First-principles data

DFT (r2SCAN) predicts that barium uranate (Pbcm) (T = 600 K) has a lattice thermal conductivity of 1.6 W/(m K), an isotopically pure lattice thermal conductivity of 1.6 W/(m K), a lattice thermal conductivity in 100 nm grains of 1.4 W/(m K), a lattice thermal diffusivity of 0.65 mm²/s, an isochoric heat capacity of 2.42 MJ/(m³ K) and a heat capacity weighted anharmonic linewidth percent of frequency of 5.8.
DFT (r2SCAN) predicts that BaSr2MoN4 (Pmn21) has a nearest neighbours (Mo–N) of 1.85 Å, a nearest neighbours (Sr–N) of 2.43 Å and a nearest neighbours (Ba–N) of 2.54 Å.
r2SCAN+rVV10 shifted to the HSE06 gap gives C13H12ClN3O3 (Cc) an onset of direct absorption at 1 per μm of 3.47 eV, a computed onset above band gap of 0.17 eV, an onset of direct absorption at 10 per μm of 3.49 eV, a direct absorption at 589 nm of 0.00 per μm and an efficiency of an ideal solar cell 0.5 μm thick by direct absorption of 1.2 %.
hybrid DFT (HSE06) predicts that Ba4CaTe5 (R-3m) has a computed least direct gap of 2.75 eV, a computed band gap with spin-orbit coupling of 1.93 eV and a computed least direct gap with spin-orbit coupling of 2.48 eV.
r2SCAN+rVV10 predicts that cadmium sulfide (R3m) has a mean Bader charge (Cd) of 0.94 e and a mean Bader charge (S) of -0.94 e.
strained cells' levels (r2SCAN, without spin-orbit coupling) gives Te2Se3Br (P-1) a holes' deformation potential of 1.2 eV.
DFT (r2SCAN) predicts that the (001) facet of UFeGa5 (P4/mmm) (a half-occupied layer of Fe termination above 2 Ga) has an outer atoms move out from slab middle (Fe) of -0.50 Å.
r2SCAN+rVV10 gives LiCu4B10C10N10I5 (P1) a volume of 14.0 Å³ per atom.
r2SCAN shifted to the HSE06 gap predicts that ZnTiAs2O6 (Pm) has a refractive index at 589 nm (at 39° from c) of 1.97, a refractive index at 589 nm (at 43° from a) of 2.14 and a refractive index at 589 nm (along b) of 2.17.
r2SCAN+rVV10 predicts that BaCaSnCl6 (P-31c) has a volume of 32.0 Å³ per atom.
r2SCAN+U gives Ac2FeIrO8 (P-1) a volume of 13.8 Å³ per atom.
r2SCAN+rVV10 with HSE06 band edges predicts that a W monovacancy in ordered W0.5Mo0.5S2 (P-6m2) has a zero phonon line (electron capture at charge 0) of 0.94 eV, a relaxation energy (electron capture at charge 0) of 0.06 eV, an emission peak if radiative (electron capture at charge 0) of 0.88 eV and an emission width at 300 K (electron capture at charge 0) of 0.13 eV.